[HSE] Au2CaSnSe2Te2 [C2] (remark: doubtful: the cells may differ in a second way, such as a distortion that only some of them made, so their differences needn't come from the stated change): calculated Eg^dir = 2.292 eV
[HSE] Pb₃PO₄F₃ [P1]: calculated Eg^dir = 5.265 eV
[DD-PBE0] brownmillerite-type Sr₂In₂O₅: calculated Eg^dir = 3.098 eV
[WC] Na₂CaHfTe₄ [P2/m], biaxial ε∥ = -0.8%, (001) plane: calculated Eg^dir = 0.170 eV
[HSE] weberite-type La₃TaO₇ [Cmcm], -0.5% [100] uniaxial strain: calculated Eg^dir = 5.128 eV; vs experiment: unstrained La3TaO7 (orthorhombic weberite, Cmcm): band gap = 4.6 eV
[r²SCAN] LaLuAl₂O₆ [R32]: calculated Eg^dir = 5.441 eV